First-principles data

With HSE, we obtain for Ag2InAlO4 (P-3m1) a volume of the conventional unit cell of 103.0 Å³ and a number of formula units Z of 1.
With r²SCAN, we obtain for MgCd3 (I4/mmm) a volume of the conventional unit cell of 170.4 Å³, a number of formula units Z of 2 and a volume per atom of 21.30 Å³.
With r²SCAN, we obtain for Y6Zn3HgIn2 (I4mm) a volume of the conventional unit cell of 585.8 Å³ and a number of formula units Z of 2.
With WC, we obtain for KNaSe (Pnma) a volume of the conventional unit cell of 331.0 Å³ and a number of atoms in the cell of 12.
Calculations on L21 VFe2Al with GGA-PBEsol yield a volume of the conventional unit cell (16 atoms) of 179.4 Å³.
Calculations on LiNd5S8 (I-4) with r²SCAN yield a volume of the conventional unit cell (Z = 2) of 627.8 Å³.
With GGA-PBE, we obtain for Ni2AlAs (Pmn2_1) a volume of the conventional unit cell (Z = 2) of 108.5 Å³.
Calculations on CaTiSiGeO7 (P1) with MACE-MPA-0+D3(BJ) (machine-learned potential) yield a volume of the conventional unit cell of 133.2 Å³, a number of atoms in the cell of 11 and a volume per atom of 12.11 Å³.
With GGA-PBE, we obtain for rock salt ZrN (Fm-3m) a volume of the conventional unit cell of 97.09 Å³ and a number of formula units Z of 4.
With r²SCAN, we obtain for CdZnCl4 (I-4) a volume of the conventional unit cell of 337.9 Å³ and a number of formula units Z of 2.
With r2SCAN+rVV10, we obtain for Na2HgIn2Br6 (C2/m) a volume of the conventional unit cell (22 atoms) of 726.2 Å³ and a volume per atom of 33.01 Å³.
Calculations on YInTeSe (R3m) with PET-OMat-S (machine-learned potential) yield a volume of the conventional unit cell (hexagonal axes, 12 atoms) of 379.9 Å³.